DFT (r2SCAN) predicts that Gd₄BiSbN₄ [P4/mmm] has a lowest ω_opt(Γ) (< 0 if imaginary) of 25.50 1/cm.

DFT (PBEsol) gives NiAuSn [I4/mmm] (+1.5% uniaxial strain along [100], other dimensions held) a lowest ω_opt(Γ) (< 0 if imaginary) of 53.30 1/cm.

DFT (PBEsol) predicts that Sr₃LaFe₄C₄ [I4mm] has a lowest ω_opt(Γ) (< 0 if imaginary) of 68.32 1/cm.

PET-OMat-S (machine-learned potential) gives Ni₆TaSb [Cmmm] a lowest ω_opt(Γ) (< 0 if imaginary) of 87.10 1/cm.